Compound & Symmetry & Theory & Remark & Result \\
\hline
In5AlP6 & Pm & DFT-PBE & - & unit cell volume 304.9 Å³; number of formula units Z 1 \\
TaPt8 & I4/mmm & DFT-PBEsol & - & cell volume V 273.0 Å³; number of atoms in the cell 18; volume per atom 15.17 Å³ \\
AgBaSb & P6$_3$/mmc & DFT-PBEsol & - & conventional cell volume (6 atoms) 182.1 Å³ \\
Sc$_3$Y$_3$AsSe$_5$ & Cm & hybrid DFT (HSE06) & - & unit cell volume 530.9 Å³; number of formula units Z 2 \\
tin disulfide (SnS$_2$) & P-6m2 & rev-vdW-DF2 & - & cell volume V (3 atoms) 77.48 Å³; volume per atom 25.83 Å³ \\
Au2Ni2In2BiSb & Pm & DFT (r2SCAN) & - & unit cell volume (Z = 1) 164.8 Å³; volume per atom 20.59 Å³ \\
La$_2$SrTe$_2$F$_4$ & I4/mmm & DFT (r2SCAN) & - & unit-cell volume 381.9 Å³; number of atoms in the cell 18; volume per atom 21.21 Å³ \\
CoLiF$_4$ & P2$_1$/c & AM05 & not the ground state & unit cell volume (12 atoms) 131.8 Å³ \\
MgZn5Se3Te3 & P3m1 & PBE+D3(BJ) & - & volume of the conventional unit cell 316.2 Å³; number of formula units Z 1 \\
Hg$_3$SnSe$_4$ & I-42m & PET-OMAD-S (machine-learned potential) & - & unit cell volume 491.6 Å³; number of atoms in the cell 16 \\
In6P3As2Sb & P1 & PBEsol+D3 & - & volume of the conventional unit cell (12 atoms) 330.9 Å³ \\
rock-salt lanthanum nitride & Fm-3m & DFT (r2SCAN) & - & volume of the unit cell (Z = 4) 148.8 Å³ \\
Mo$_2$Si & I4/mcm & mBEEF & - & cell volume (Z = 4) 170.1 Å³ \\
W2TiSi2C5 & R3m & hybrid DFT (HSE06) & - & cell volume (hexagonal axes, 30 atoms) 353.2 Å³; volume per atom 11.77 Å³ \\
AgV$_3$Hf$_2$ & R-3m & DFT-PBEsol & - & cell volume V (hexagonal axes, Z = 3) 293.1 Å³ \\
YbLiRb$_2$Cl$_6$ & Fm-3m & r2SCAN+rVV10 & - & unit cell volume 1054 Å³; number of formula units Z 4 \\
CuLa$_2$CsSe$_4$ & Cmcm & r2SCAN+rVV10 & - & volume of the unit cell (32 atoms) 957.1 Å³; volume per atom 29.91 Å³ \\
Mg4 S1 Se1 Te2 & P3m1, no. 156 & MACE-MPA-0 (machine-learned potential) & - & volume of the unit cell 237.3 Å³; number of formula units Z 1 \\
1T-titanium ditelluride & P-3m1 & vdW-DF3-opt2 & - & conventional cell volume 78.87 Å³; number of formula units Z 1 \\
minium (red lead) & - & vdW-DF2 & - & unit cell volume (28 atoms) 586.9 Å³; volume per atom 20.96 Å³ \\
GaLi$_3$Cs$_2$O$_4$ & Ibam & DFT (r2SCAN) & - & cell volume (Z = 4) 594.4 Å³; volume per atom 14.86 Å³ \\
double perovskite BiYBa$_2$O$_6$ & - & DFT (r2SCAN) & - & conventional cell volume 637.6 Å³; number of formula units Z 4 \\
SnPd$_3$ & Fm-3m & DFT-PBEsol & - & unit cell volume 252.1 Å³; number of formula units Z 4 \\
Sc3Cd2In & P4/mmm & BEEF-vdW & - & unit-cell volume (Z = 1) 135.8 Å³; volume per atom 22.63 Å³ \\
half-Heusler SnAuY & F-43m & DFT (r2SCAN) & - & cell volume V (Z = 4) 300.5 Å³; volume per atom 25.04 Å³ \\
Zn$_3$BeTe$_4$ & P-4m2 & DFT (r2SCAN) & - & unit-cell volume (Z = 1) 216.4 Å³; volume per atom 27.05 Å³ \\
ScCuPb & P63mc & DFT (r2SCAN) & - & unit cell volume 120.2 Å³; number of formula units Z 2 \\
GaRu$_2$V$_2$ & Cmcm & DFT (r2SCAN) & - & volume of the conventional unit cell (Z = 4) 267.1 Å³ \\
PbPdF4 & I4/mcm & optB86b-vdW & - & volume of the conventional unit cell 379.0 Å³; number of formula units Z 4 \\
Au$_3$RhMn$_4$Sb$_4$ & P-43m & SevenNet-l3i5 (machine-learned potential) & - & unit cell volume (12 atoms) 257.4 Å³ \\
NH$_4$FrF$_2$ & Pnma & DFT (r2SCAN) & - & cell volume (32 atoms) 425.0 Å³; volume per atom 13.28 Å³ \\
Cs3Rb5H8 & R-3m & r2SCAN+rVV10 & - & cell volume V (hexagonal axes) 1347 Å³; number of atoms in the cell 48 \\